When β-BaZrF₆ is calculated with DFT-r2SCAN, the linear strain along a (%) per 1% increase in volume is 0.33, the percent change in lattice parameter b per 1% change in volume is -0.29 and the percentage change in lattice constant c for a volume change of 1% is 0.96. When Ge2 Y1 (Cmmm) is calculated with DFT-r2SCAN, the linear strain along a (%) per 1% increase in volume is 0.26, the percent change in lattice parameter b per 1% change in volume is 0.47 and the percentage change in lattice constant c for a volume change of 1% is 0.27. We ran r2SCAN+U on Nd2Mo2O7 (I41/a) and found that its linear strain along a (%) per 1% increase in volume is 0.33 and its percentage change in lattice constant c for a volume change of 1% is 0.34. When Mg1 O4 V2 (I4₁/a) is calculated with r2SCAN+U, the linear strain along a (%) per 1% increase in volume is 0.34 and the percentage change in lattice constant c for a volume change of 1% is 0.32. We ran r2SCAN+rVV10 on Cd1 Mg2 Se5 Zn2 (Imm2) and found that its linear strain along a (%) per 1% increase in volume is 0.36, its percent change in lattice parameter b per 1% change in volume is 0.35 and its percentage change in lattice constant c for a volume change of 1% is 0.29. We ran DFT-r2SCAN on Bi3 Cu1 Zr5 (P6₃/mcm) and found that its linear strain along a (%) per 1% increase in volume is 0.33 and its percentage change in lattice constant c for a volume change of 1% is 0.34.